We ran r2SCAN on a neutral Sb interstitial in AuSnSb (P3m1) (27-atom cell) and found that its largest shift of a host atom is 2.170 Å. We ran PBEsol on neutral V_Ba in BaNpP2O8 (C2/c) (supercell size: 48 atoms) and found that its largest shift of a host atom is 0.139 Å. We ran rVV10 on neutral P_i in Zr5P2Se4 (C2/m) (supercell size: 33 atoms) and found that its largest shift of a host atom is 0.185 Å. When neutral Ge_i in Ag2FeGeSe4 (Pmn21) (supercell size: 32 atoms) is calculated with PBEsol, the largest shift of a host atom is 0.345 Å. We ran r2SCAN on a neutral Li interstitial in Mg3In2SnO8 (Cm) (28-atom cell) and found that its largest shift of a host atom is 0.267 Å. We ran r²SCAN+D3(BJ) on neutral Pt_i in V2Pt3Se5Te5 (P1) (supercell size: 30 atoms) and found that its largest shift of a host atom is 0.380 Å. We ran r2SCAN on a neutral Si vacancy (next to 3 C) in Si4C3Ge (Pmn21) (32-atom cell) and found that its largest shift of a host atom is 1.925 Å. We ran r2SCAN on a neutral Li interstitial in HMnNiO3 (Cmc21) (24-atom cell) and found that its largest shift of a host atom is 0.249 Å. We ran r2SCAN on neutral O_i in La2CuSi (R3m) (supercell size: 32 atoms) and found that its largest shift of a host atom is 0.356 Å. When neutral V_Ga (site 4 of 6) in Ga6NPAs4 (Cm) (supercell size: 36 atoms) is calculated with r2SCAN, the largest shift of a host atom is 0.887 Å.